{"formula": "LaAuSbBi", "sg": "Pmm2", "xc": "WC", "mean density of states in a window of roughly ±0.4 eV centred on EF [states/eV per atom]": 0.327}